Simulation summary

With r²SCAN, we obtain for ScNi$_{6}$Sn$_{6}$ [P6/mmm, no. 191] an imaginary part of the interband dielectric function at 3 eV of 15 and an imaginary part of the interband dielectric function at 5 eV of 11.